Calculated properties

The (10-12) surface of KBaAu4 (space group P6/mmm) was studied in r²SCAN, where its E_vac − EF equals 3.20 eV.
La21Mn8C12Sb7(1 1 1) (space group Fm-3m, No. 225) (top layer Mn, then 3 C) was studied in r²SCAN, where its E_vac − EF equals 2.84 eV.
YCoIn5(0 0 1) (space group P4/mmm, No. 123) (top layer YIn, then 2 In) was studied in r²SCAN, where its E_vac − EF equals 3.53 eV.
Within r²SCAN, Mo substituting for Ta (Mo_{Ta}) in a sheet of PtTa2Se6 (on 1 of 6 sublattice sites) (remark: doubtful) is found to have an E_vac − EF of 5.06 eV.